Computed values

crystal & symmetry & method & result \\
\hline
Rb$_2$NaAl$_6$F$_{21}$ & No. 5 & DFT-r2SCAN & volume of the conventional unit cell 783.6 Å³; number of atoms in the cell 60 \\
Rb$_2$AuI$_6$ & No. 2 & r2SCAN+rVV10 & volume of the conventional unit cell (Z = 1) 396.4 Å³ \\
Lu$_2$HfO$_4$F$_2$ & No. 164 & DFT-HSE06 & volume of the conventional unit cell 107.4 Å³; number of atoms in the cell 9; volume per atom 11.93 Å³ \\
Mn$_6$ZnSn$_6$ & No. 191 & DFT-PBE & volume of the conventional unit cell (13 atoms) 232.7 Å³; volume per atom 17.90 Å³ \\
B3 magnesium sulfide & - & PET-OMat-S (machine-learned potential) & volume of the conventional unit cell 184.8 Å³; number of atoms in the cell 8 \\
Zr$_2$TiPd$_3$GeSi$_2$ & No. 44 & DFT-PBEsol & volume of the conventional unit cell (Z = 2) 321.4 Å³ \\
ZnTe (zinc telluride) & No. 181 & DFT-r2SCAN & volume of the conventional unit cell (6 atoms) 155.5 Å³; volume per atom 25.92 Å³ \\
Ge$_2$S$_3$Se & No. 156 & vdW-DF-C09 & volume of the conventional unit cell 121.8 Å³; number of formula units Z 1; volume per atom 20.30 Å³ \\